DFT results

r2SCAN gives LaRuRhAs2 [I-4m2] (remark: metallic, and in good metals electrons carry most of the heat) a ratio of bulk modulus to shear modulus of 2.70, a speed of longitudinal sound waves of 4.44 km s⁻¹, a transverse wave speed cT of 2.21 km s⁻¹, a mean acoustic wave velocity of 2.48 km s⁻¹, a Debye temperature θD of 275 K and a κ_min of 0.68 W m-1 K-1.
HSE06 gives LuHBr [R-3m] a calculated band gap Eg of 0.00 eV.
r2SCAN predicts that BaRhGa [P213] has a zz component of the Ga electric-field-gradient tensor in its principal axis system of 10.8 ×10²¹ V/m², an EFG asymmetry (Ga) of 0.00, a Ga quadrupolar coupling constant CQ (absolute value) of 44.5 MHz and a highest-frequency Ga NQR line of 22.3 MHz.
HSE06 predicts that CoBr2·2H2O [C2/m] has a magnitude of the largest Co magnetic moment within atomic spheres of 2.57 Bohr magnetons.
r2SCAN gives PbMgSe2 [P4/mmm] a formation enthalpy of -0.59 eV/atom.
PET-OMat-S (machine-learned potential) gives CaMg5Se6 [C2/m] an average volume per atom of 21.8 Å^3/atom.
r²SCAN+rVV10 predicts that P213 RhSi(100) on I4/mmm Ba2ZrO4(001) (remark: this method failed a lab check: work of separation) has a work of separation of 1.00 J m-2.
PBEsol gives magnesiocoulsonite (MgV2O4) (-1.6% uniaxial strain along [001]) (remark: not the ground state) a min. optical phonon freq. at Γ (imag. as negative) of -79.04 cm-1.
r2SCAN predicts that MgIrGa [I4mm] has a formation enthalpy of -0.45 eV/atom.
r2SCAN predicts that PrRhIn2 [Cmcm] has a mass density of 8.60 g/cc, an energy relative to competing phases of -26 meV per atom and a density of states at the Fermi level of 0.53 per eV per atom.
r2SCAN gives SrBiO2Cl [Cmcm] (at 600 K) a phonon thermal conductivity along the a axis of 1.6 W m-1 K-1, a lattice thermal conductivity κl in the b direction of 0.52 W m-1 K-1 and a κ_lat (c axis) of 2.5 W m-1 K-1.
r²SCAN+rVV10 shifted to the HSE06 gap gives C9H12BIO5 [P-1] an absorption threshold for vertical transitions at α = 1 μm⁻¹ of 4.35 eV, a calculated absorption edge offset above Eg of 0.01 eV, an absorption threshold for vertical transitions at α = 10 μm⁻¹ of 4.48 eV, a direct optical absorption coefficient α at λ = 589 nm of 0.00 per μm and a theoretical maximum power conversion efficiency of a 0.5 μm thick solar cell from direct absorption of 0.0 %.
r2SCAN gives Sc11Ge10 [I4/mmm] (at 600 K) (remark: metallic, and in good metals electrons carry most of the heat; the lattice part leaves out scattering by electrons, so may be too high) a lattice thermal conductivity of 1.2 W m-1 K-1, an isotope-pure lattice thermal conductivity (LTC) of 1.2 W m-1 K-1, a phonon thermal conductivity κph in grains of size 100 nm of 1.1 W m-1 K-1, a phononic thermal diffusivity of 0.58 mm²/s, a constant-volume heat capacity of 2.12 MJ/(m³ K) and a heat-capacity-weighted anharmonic phonon linewidth as a percentage of frequency of 3.0.
r²SCAN+rVV10 gives a random alloy of BxPd1−xN (x = 0.967) [P63/mmc] (remark: The cell didn't keep the structure that is given, since its atoms moved up to 1.3 Å from their sites, the atoms of one kind of site moved 0.32 Å together and it was strained by 11%, so its values are those of a distorted form) an average volume per atom of 9.1 Å^3/atom.
PBEsol gives a neutral missing H atom in LiF2H [R-3m] (32-atom cell) a total spin moment ms of the cell of 1 Bohr magnetons and a largest atomic spin magnetic moment of 0.460 Bohr magnetons.
r2SCAN predicts that FeRh5Ga4(001) [P4/mmm] has a surface energy γ of 1.64 J m-2.
HSE06 predicts that KTaH2Cl8 [P-1] has a calculated Eg^dir of 4.11 eV, a calculated Eg^SOC of 3.97 eV and a calculated minimum direct band gap with spin-orbit coupling of 4.03 eV.
PBEsol+DMFT gives Nb5Mo4Co [P4/mmm] a largest local d moment surviving at long times in the paramagnet of 0.535 Bohr magnetons, a largest instantaneous d-shell magnetic moment of 1.756 Bohr magnetons and a quasiparticle mass renormalization of 1.290.
Experimentally, NpAs2 (ZrSiS type, P4/nmm) has an ordered moment of 1.45 μB (for Np). r2SCAN predicts that NpAs2 [Cmce] has a D(E) averaged from about 0.4 eV below to about 0.4 eV above EF of 0.723 states/eV per atom, a degree of spin polarisation around EF of 73.49 % and a largest atomic spin magnetic moment of 3.488 Bohr magnetons.
r²SCAN+rVV10 with HSE06 band edges predicts that I4/mcm BaTe2(101) on Pmn21 Cu2HgSiS4(110) has a VBO (BaTe2 relative to Cu2HgSiS4) of 0.621 eV and a CBO (BaTe2 relative to Cu2HgSiS4) of 0.0602 eV.
r2SCAN predicts that BaZnSi [P63/mmc] has a min. optical phonon freq. at Γ (imag. as negative) of 66.93 cm-1.
r²SCAN with HSE06 band edges predicts that a native F interstitial in BaGeF6 [R-3m] has a donor level (+/0) above Ev of 1.27 eV, a donor level (+/0) below Ec of 7.29 eV, an acceptor level (0/−) above Ev of 3.34 eV and an acceptor level (0/−) below Ec of 5.23 eV.
r2SCAN predicts that KB5O7(OH)2 [P21/c] has a 3p orbital population per K atom (occupied states) of 6.0, a mean energy of the filled potassium 3p states measured from the valence band edge of -10.57 eV, a 1s orbital population per H atom (occupied states) of 0.4, a mean energy of the filled hydrogen 1s states measured from the valence band edge of -6.53 eV, a 2p orbital population per B atom (occupied states) of 1.1 and a mean energy of the filled boron 2p states measured from the valence band edge of -4.66 eV.
r²SCAN+rVV10 gives BaAgScTe3(10-1) [P21/m] (top layer Ba, then Te) a calculated surface band gap of 0.57 eV.